We ran G0W0 and the Wannier-Mott model, for the lowest exciton, which may be dark or indirect on CdSb (Pbca) (on the r2SCAN+rVV10 structure) (remark: estimated for the indirect exciton, with the direct one at 0.73 eV, and with the binding by the Wannier–Mott model) and found that its theoretical optical band gap is 0.48 eV. In the lab, it shows a band gap of 0.46 eV (298 K).